RbReSiN4 (P6_3)
functional: HSE
calculated direct band gap: 3.15 eV
calculated electronic band gap Eg with SOC included: 2.96 eV

Pb3H2S3Br2 (Cm)
functional: HSE
calculated direct band gap: 1.51 eV